PBE+U predicts that cubic Ni6O8TlY (Pm-3) has a unit cell volume of 183.0 Å³ and a number of atoms in the cell of 16. r²SCAN+rVV10 predicts that orthorhombic DyS3Sc (Pnma) has a unit cell volume of 418.6 Å³ and a number of formula units Z of 4. r2SCAN gives monoclinic CuSe4Y5 (C2/m) a unit cell volume (20 atoms) of 479.6 Å³. HSE06 predicts that hexagonal AsCu2Te (P-6m2) has a unit cell volume (Z = 1) of 72.87 Å³. rev-vdW-DF2 gives trigonal ReSe2Te2W (P3m1) a unit cell volume of 136.5 Å³, a number of atoms in the cell of 6 and a volume per atom of 22.74 Å³. r²SCAN+D4 gives NbI3 (Pmmn) a unit cell volume (16 atoms) of 594.9 Å³. PET-OMat-S (machine-learned potential) predicts that antifluorite dilithium selenide (Fm-3m) has a unit cell volume of 215.9 Å³, a number of atoms in the cell of 12 and a volume per atom of 17.99 Å³. r2SCAN predicts that orthorhombic BiS6Sc3 (Pnma) has a unit cell volume (80 atoms) of 1781 Å³ and a volume per atom of 22.26 Å³.